formula & symmetry & method & result \\
\hline
CrCl$_{3}$ & C2/m & PBEsol & unit cell volume 375.4 Å³; number of atoms in the cell 16; volume per atom 23.46 Å³ \\
Fe14AlGa & Cmmm & r²SCAN & unit cell volume 382.2 Å³; number of formula units Z 2 \\
SnAuNi & P6$_{3}$/mmc & r2SCAN+rVV10 & unit cell volume (6 atoms) 96.96 Å³ \\
BaO$_{3}$ & P$\bar{4}$2$_{1}$m & r²SCAN & unit cell volume (Z = 2) 116.6 Å³ \\
NbW$_{2}$Ta & C2/m & r²SCAN & unit cell volume (8 atoms) 134.1 Å³; volume per atom 16.77 Å³ \\
Pd & Fm$\bar{3}$m & PBE & unit cell volume 61.17 Å³; number of atoms in the cell 4 \\
PtCo$_{3}$ & P$\bar{6}$m2 & LDA & unit cell volume 46.20 Å³; number of formula units Z 1 \\
AlVTe2O8 & P21/c & HSE06 & unit cell volume (48 atoms) 651.8 Å³; volume per atom 13.58 Å³ \\